First-principles data

L21 InCu$_{2}$La, (111) slab, outermost layer Cu, subsurface In and, on the other side, outermost layer La, subsurface Cu / r²SCAN / γ$_{avg}$: 1.06 J/m^2 / average isotropic surface stress (positive = tensile): 3.2 N/m
wurtzite gallium nitride (space group P6$_{3}$mc, hexagonal), Cd dopant on a Ga site adjacent to the Ga vacancy / HSE06 (remark: Cd_Ga–v_Ga(-4) may not be converged; Cd_Ga–v_Ga can rearrange into a lower defect) / total magnetic moment in charge state -4: 0 μ_B
FeMo$_{2}$ (space group P$\bar{3}$m1, trigonal), at 2.5 GPa / SevenNet-l3i5 (machine-learned potential) / frequency of the lowest Γ-point optical mode (negative values denote imaginary frequencies): 93.36 cm⁻¹
OsSi4As4 (space group P1) / HSE06 / theoretical band gap: 2.00 eV
Cs$_{2}$ZrCl$_{6}$(111) grown on Cu$_{2}$WS$_{4}$(001), coincidence cell 2 / r²SCAN+rVV10 / work of separation per unit area: 0.191 J/m^2 / closest atomic contact across the interface: 3.39 Å / interface dipole potential: -0.138 eV
Zn$_{4}$Pd$_{2}$Hf$_{3}$ (space group C2/m, monoclinic) / r²SCAN / formation energy per atom: -0.44 eV/atom
Sn$_{7}$Cu$_{2}$La$_{3}$ (space group Cmmm, orthorhombic) / r²SCAN / ρ: 7.44 g/cm³
karrooite (magnesium dititanate), at 600 K / r²SCAN / κ$_{ph}$ ∥ a: 5.6 W/(m·K) / LTC along the b-axis: 4.7 W/(m·K) / LTC along the c-axis: 4.8 W/(m·K)